Computed values

CaMg4Zn(211) (space group Pmma) was studied in GGA-PBEsol, where its surface energy per unit area equals 0.75 J/m^2.